Computed values

| Crystal | Space group | Case | Functional | Remark | Result | experiment |
|---|---|---|---|---|---|---|
| Sc2MgAu4Sn | R-3m | - | DFT-r2SCAN | - | absolute value of the nuclear quadrupole coupling constant of magnesium 2.05 MHz; highest-frequency Mg NQR line 0.614 MHz; EFG tensor eigenvalue Vzz for Sn 3.22 ×10²¹ V/m²; asymmetry parameter of the electric field gradient at Sn 0.00 | - |
| C6H7NS | Pc | - | r²SCAN+rVV10 | - | occupation n_2p per C atom 2.8; C 2p-band center vs. VBM (occupied states) -5.19 eV; occupation n_1s per H atom 0.6; H 1s-band center vs. VBM (occupied states) -6.98 eV; occupation n_2p per N atom 3.8; N 2p-band center vs. VBM (occupied states) -8.32 eV | - |
| SrCaMgSbAs | Cmc2_1 | temp. 600 K | r²SCAN+rVV10 | - | κL,a 1.9 W/(m·K); κph ∥ b 1.1 W/(m·K); lattice thermal conductivity along [001] 1.2 W/(m·K) | - |
| 2D heterostructure MoTeS/MoxW1−xTe2 (x = 0.75) | - | - | HSE06 with r²SCAN's spin-orbit shift | - | calculated energy gap of Mo0.75W0.25Te2 1.33 eV; calculated energy gap of MoTeS 1.49 eV | - |
| NaBrO2 | P2_1/c | - | DFT-r2SCAN | - | Br–O nearest-neighbor distance 1.74 Å; Na–O nearest-neighbor distance 2.38 Å | - |
| HfTiNi2Si2 | Amm2 | -1.5% (001) biaxial strain | DFT-r2SCAN | - | mean atomic volume 14.3 Å³ per atom | - |
| ordered Sn0.5Si0.5O2 | Pnc2 | - | SevenNet-0+D3(BJ) (machine-learned potential) | - | ΔEf -2.14 eV/atom | - |
| Ba2MoSnAs4 | Cm | - | DFT-r2SCAN | - | density 5.38 g cm⁻³; atomisation energy per atom 3.71 eV/atom | - |
| Pd5GeBi | P4/mmm | - | DFT-r2SCAN | - | modulus of elasticity in shear 39.0 GPa; tensile modulus 107 GPa; Poisson's ratio (μ) 0.38; density 11.5 g cm⁻³; bulk modulus under hydrostatic loading 146 GPa; universal anisotropic index 0.50 | - |
| Sc4MgRu2Ga | R-3m | - | DFT-r2SCAN | - | imaginary part of the dielectric constant due to interband transitions at 0.5 eV 76; imaginary part of the dielectric constant due to interband transitions at 0.75 eV 52; imaginary part of the dielectric constant due to interband transitions at 1 eV 35; imaginary part of the dielectric constant due to interband transitions at 1.25 eV 21; imaginary part of the dielectric constant due to interband transitions at 1.5 eV 15; imaginary part of the dielectric constant due to interband transitions at 2 eV 17 | - |
| RbCaCrO4 | P2_1/m | - | DFT-HSE06 | - | calculated bandgap energy 2.24 eV | - |
| BaRaCaSO6 | F-43m | - | PBEsol+D3(BJ) | - | calculated direct gap Eg,dir 3.297 eV | - |
| SrPr2Sc2O7 | I4/mmm | - | DFT-r2SCAN | 4f levels left out | calculated bandgap energy 4.15 eV | - |
| Ti2Nb2C3N | R-3m | (11-20) surface, 4.6 Å film | DFT-r2SCAN | - | density of states within about 0.2 eV of the Fermi energy 0.467 states/eV per atom | - |
| BiVO4 | C2 | - | HSE06+BSE | - | binding energy Eb of the lowest-energy direct exciton 1.354 eV; lowest dipole-allowed exciton energy 3.109 eV; onset energy of strong light absorption (abs. coeff. 10/μm) 3.654 eV; reflectance R at λ = 589 nm 14.07 %; refractive index at 589 nm 2.201 | BiVO4 (phase not stated): refractive index = 2.45 (single crystal, at 670 nm, mean refractive index) |
| CoPt | Cm | - | DFT-r2SCAN | - | density 15.8 g cm⁻³ | CoPt (P4/mmm): density = 15.5 g/cm³ |
| RbYIn2I6 | R3 | - | DFT-HSE06 | - | calculated bandgap energy 3.18 eV | - |
| TiSiC2 | P-4m2 | - | TASK | - | calculated direct gap Eg,dir 1.263 eV | - |
| spinel MnFe2O4 | Fd-3m | - | PBEsol+DMFT at 600 K | - | DMFT magnetic-ion character of the band-edge states (lesser of the two edge values, 0 if there is no gap or a broad band defines it) 44 % | - |
| C19H13ClF2N2O2 | P-1 | - | r²SCAN+rVV10 | - | ΔEf -0.20 eV/atom | - |
| NiF2 | Pbcn | - | r²SCAN+U | - | Néel transition temperature 54 K; magnetic ordering temperature in the mean-field approximation 71 K; ΘCW -73 K; magnon bandwidth 19 meV; maximum magnon velocity v_max 6.0 km/s | NiF2 (rutile, P42/mnm): Néel temperature = 73 K; NiF2 (tetragonal, P42/mnm): Curie-Weiss temperature = -116 K |
| KLi2(OH)3 | P2_1/m | - | r²SCAN+rVV10 | - | density 2.09 g cm⁻³; decomposition energy (negative if stable) -25 meV/atom; atomisation energy per atom 3.82 eV/atom | - |
| Sr2PtCu3 | Pmm2 | - | DFT-r2SCAN | - | elastic constant C44 26.5 GPa; elastic constant C55 27.9 GPa; elastic constant C66 29.3 GPa | - |
| CsCmPo2 | R-3m | - | r²SCAN+rVV10 | - | convex hull distance ΔE_hull 0.0 meV/atom; atomisation energy per atom 3.77 eV/atom; density 7.74 g cm⁻³; total magnetic moment 0.00 μB per formula unit; SOC-corrected formation energy -1.212 eV/atom | - |